formula, symmetry, functional, result
Sn3GeSe4, Pm, r2SCAN+rVV10, volume of the conventional unit cell 210.6 Å³; number of atoms in the cell 8; volume per atom 26.33 Å³
Nb5Sn, Cmmm, HSE06, conventional cell volume 219.9 Å³; number of atoms in the cell 12
Na2GaI3, Immm, WC, volume of the unit cell (Z = 2) 398.7 Å³
LaCoAl4, Cmcm, PET-OMat-S (machine-learned potential), volume of the conventional unit cell (24 atoms) 446.2 Å³
La3Ni3Ge2, Cmcm, r2SCAN, unit cell volume (32 atoms) 709.9 Å³
In2TiF6, P-3m1, r2SCAN, conventional cell volume 144.7 Å³; number of atoms in the cell 9; volume per atom 16.08 Å³
Mg2Cr3VO8, R-3m, r2SCAN+U, "unit cell volume (hexagonal axes, Z = 3) 439.7 Å³; volume per atom 10.47 Å³"
TiZn2, P-3m1, WC, cell volume V (6 atoms) 86.21 Å³; volume per atom 14.37 Å³
Ba2SrAs2, P21/c, r2SCAN+rVV10, cell volume V 813.4 Å³; number of atoms in the cell 20; volume per atom 40.67 Å³
SrAu3Al3, P21/m, r2SCAN, volume of the unit cell 293.0 Å³; number of atoms in the cell 14; volume per atom 20.93 Å³
Ca2FeRu3Si2P2, C2, PBEsol, volume of the conventional unit cell 312.2 Å³; number of atoms in the cell 20
CaSn2Zn3O6, P4mm, rev-vdW-DF2, unit-cell volume (12 atoms) 194.5 Å³
W2IrPt, Cmmm, PBEsol, cell volume 119.2 Å³; number of atoms in the cell 8
CsRbCd2As2, P4mm, mBEEF, volume of the conventional unit cell 189.6 Å³; number of formula units Z 1
Pd4Ag3Sn2, C2/m, PET-OMat-S (machine-learned potential), unit cell volume 311.6 Å³; number of formula units Z 2; volume per atom 17.31 Å³
InSbSe3, Fdd2, r2SCAN+rVV10, unit cell volume (80 atoms) 2238 Å³
InScO3, C2/m, SevenNet-l3i5 (machine-learned potential), unit cell volume 261.2 Å³; number of atoms in the cell 20
Mn3Al2Sn, Cmmm, PBEsol, cell volume V (12 atoms) 166.7 Å³
In2PAs, P-4m2, GFN1-xTB (tight binding), unit cell volume 109.0 Å³; number of formula units Z 1
HfRhCu2, F-43m, r2SCAN+rVV10, unit cell volume 230.6 Å³; number of atoms in the cell 16; volume per atom 14.41 Å³
Zr6AlGe, Fm-3m, r2SCAN, volume of the unit cell 659.5 Å³; number of atoms in the cell 32
BaClI, P4/nmm, PBE+D3(BJ), volume of the unit cell (Z = 2) 215.0 Å³
C12H16NiO2S8, P-1, r2SCAN+rVV10, unit cell volume 466.0 Å³; number of formula units Z 1
C16H10N2O3, P-1, r2SCAN+rVV10, cell volume V 595.8 Å³; number of atoms in the cell 62
Li2Cu3Al, R-3m, r2SCAN, unit cell volume (hexagonal axes) 252.7 Å³; number of atoms in the cell 18
α-Si3N4, P31c, r2SCAN, volume of the conventional unit cell (28 atoms) 292.4 Å³; volume per atom 10.44 Å³
Rh3IrO6, R3, r2SCAN, unit cell volume (hexagonal axes) 320.7 Å³; number of atoms in the cell 30
Sr2NbSnO6, P4/mmm, PBEsol, unit cell volume 134.0 Å³; number of formula units Z 1
Sc2Mg6Zr, P6/mmm, r2SCAN, unit cell volume (9 atoms) 206.4 Å³
Li3MgB4, P-6m2, r2SCAN, unit cell volume 97.36 Å³; number of atoms in the cell 8
TiZnSn, P63/mmc, r2SCAN+D3(BJ)-ATM, conventional cell volume (6 atoms) 105.8 Å³
Mg3Hf2Ni2, Cmmm, r2SCAN, unit cell volume (Z = 2) 262.9 Å³